Ge3Si13 [P1], Ge vacancy, site 1a at 0.5 0.82 0.06; HSE (remark: further charges may be stable); transition level ε(+/0) measured from the VBM 0.21 eV; transition level ε(+/0) measured down from the CBM 0.89 eV; transition level ε(0/−) measured from the VBM 0.72 eV; transition level ε(0/−) measured down from the CBM 0.38 eV; transition level ε(−/2−) measured from the VBM 1.08 eV; transition level ε(−/2−) measured down from the CBM 0.02 eV